{"formula": "Tl2MgO4", "sg": "Imma", "xc": "hybrid DFT (HSE06)", "theoretical minimum direct band gap [eV]": 0.94, "theoretical electronic band gap Eg with SOC included [eV]": 0.93, "theoretical min. direct gap (incl. SOC) [eV]": 0.93}
{"formula": "B3 silver monobromide", "xc": "hybrid DFT (HSE06)", "theoretical minimum direct band gap [eV]": 2.42, "measured": "AgBr (phase not stated): smallest direct gap = 4.44 eV (4.2 K, exciton peak plus binding energy, optical absorption)"}